{"compound": "LaLuCl6", "space_group": "No. 149", "method": "r²SCAN0", "volume of the conventional unit cell (8 atoms) [Å³]": 280.3}